Simulation summary

CAM-B3LYP predicts that Sn2GeS5Se (P3m1, trigonal) has a calculated band gap of 3.24 eV.